First-principles data

* BaPt(PO4)2 (space group C2/m, no. 12), hole carriers: HSE06 + spin-orbit coupling Seebeck coefficient at 900 K and a carrier concentration of 1e+18 cm⁻³ 773 μV K⁻¹, Seebeck coefficient at 900 K and a carrier concentration of 1e+19 cm⁻³ 575 μV K⁻¹, Seebeck coefficient at 900 K and a carrier concentration of 1e+20 cm⁻³ 377 μV K⁻¹, Seebeck coefficient at 900 K and a carrier concentration of 1e+21 cm⁻³ 179 μV K⁻¹
* ordered Ba0.25Sr0.25Ca0.5Se (space group P2/m, no. 10): r2SCAN+rVV10 shifted to the HSE06 gap direct absorption onset at α = 1 μm⁻¹ 3.45 eV, theoretical absorption threshold measured from the band-gap energy 0.64 eV, direct absorption onset at α = 10 μm⁻¹ 3.63 eV, direct contribution to the absorption coefficient at 589 nm 0.00 per μm, ideal solar cell efficiency η (thickness L = 0.5 μm, direct absorption) 1.8 %
* Mo2CoNi (space group Pmmm, no. 47): DFT (r2SCAN) Mo 4d contribution to N(E_F) in states per eV per Mo atom 0.63, Co 3d contribution to N(E_F) in states per eV per Co atom 0.49, Ni 3d contribution to N(E_F) in states per eV per Ni atom 0.81
* CaSc2GaO (space group P4/mmm): DFT (r2SCAN) CIELAB lightness L* 78, CIE a* -1, colour coordinate b* 6, CIE 1976 a,b chroma 6